Computed values

Na3Ti8O16 in Pm, no. 6
functional: r²SCAN+DMFT at 600 K with no U on the anions, paramagnetic, from the conductivity under 0.5 eV
plasma energy of the conductivity under 0.5 eV by DMFT: 1.46 eV